monoclinic ZrO2 (P21/c), Hf on Zr's site next to La on Zr's site
functional: PBE0
association energy (isolated defects minus complex) for Hf_Zr (q = 0) + La_Zr (q = 0) → (Hf_Zr–La_Zr) (q = 0): 0.04 eV
association energy (isolated defects minus complex) for Hf_Zr (q = 0) + La_Zr (q = -1) → (Hf_Zr–La_Zr) (q = -1): 0.01 eV

zinc blende indium monophosphide, defect pair of an In-site vacancy and Mg at the In position
functional: HSE06
remark: Mg_In–v_In(0) can rearrange into a lower defect; the host may rearrange around Mg_In–v_In(0); Mg_In–v_In can rearrange into a lower defect; v_In(0) can rearrange into a lower defect; the host may rearrange around v_In(0); v_In can rearrange into a lower defect
association energy (isolated defects minus complex) for Mg_In (q = -1) + V_In (q = 0) + h⁺ → (Mg_In–V_In) (q = 0): 1.87 eV

quartz (silicon(IV) oxide) (P3221), defect pair of C at the Si position and As at the Si position
functional: r2SCAN
association energy (isolated defects minus complex) for As_Si (q = +1) + C_Si (q = 0) → (As_Si–C_Si) (q = +1): 0.54 eV

2H-WS2 (P63/mmc), Cl on S's site next to Re on W's site
functional: HSE06
remark: the donor level of Re_W is probably too deep
association energy (isolated defects minus complex) for Cl_S (q = +1) + Re_W (q = 0) → (Cl_S–Re_W) (q = +1): 0.40 eV
association energy (isolated defects minus complex) for Cl_S (q = 0) + Re_W (q = 0) → (Cl_S–Re_W) (q = 0): 1.01 eV

monoclinic HfO2 (P21/c), Lu on Hf's site next to N on O's site
functional: HSE06
remark: the host may rearrange around Lu_Hf–N_O(+1)
association energy (isolated defects minus complex) for Lu_Hf (q = -1) + N_O (q = +2) → (Lu_Hf–N_O) (q = +1): 0.61 eV

ordered Hf0.5Zr0.5O2 (Pc), defect pair of Ta at the Hf position and Sc at the Hf position, chemically ordered alloy
functional: PBE0
association energy (isolated defects minus complex) for Sc_Hf (q = 0) + Ta_Hf (q = +1) → (Sc_Hf–Ta_Hf) (q = +1): 0.07 eV
association energy (isolated defects minus complex) for Sc_Hf (q = -1) + Ta_Hf (q = +1) → (Sc_Hf–Ta_Hf) (q = 0): 0.21 eV
association energy (isolated defects minus complex) for Sc_Hf (q = -1) + Ta_Hf (q = 0) → (Sc_Hf–Ta_Hf) (q = -1): 0.04 eV

4H-carborundum, defect pair of a Si-site vacancy and F at the C position
functional: HSE06
remark: v_Si(-4) may not be converged; v_Si can rearrange into a lower defect
association energy (isolated defects minus complex) for EF at the CBM: 4.23 eV

α-aluminum(III) oxide (R-3c), defect pair of Y at the Al position and Ca at the Al position
functional: PBE0
association energy (isolated defects minus complex) for Ca_Al (q = +1) + Y_Al (q = +1) → (Ca_Al–Y_Al) (q = +2): 0.06 eV
association energy (isolated defects minus complex) for Ca_Al (q = +1) + Y_Al (q = 0) → (Ca_Al–Y_Al) (q = +1): 0.15 eV
association energy (isolated defects minus complex) for Ca_Al (q = 0) + Y_Al (q = 0) → (Ca_Al–Y_Al) (q = 0): 0.26 eV
association energy (isolated defects minus complex) for Ca_Al (q = -1) + Y_Al (q = 0) → (Ca_Al–Y_Al) (q = -1): 0.07 eV